Simulation summary

## BiNiIrO6 [P42nm]
r²SCAN+U results
highest phonon frequency: 719 cm-1
mean phonon frequency: 361 cm-1
Debye temperature of the mean phonon frequency: 692 K
widest phonon gap: 82 cm-1
zero point energy: 67.0 meV/atom
isochoric specific heat at 298 K: 0.307 J/(g K)

## TiCu5Sn2 [P4/mmm]
DFT-r2SCAN results
states at Fermi level with spin-orbit coupling: 0.32 per eV per atom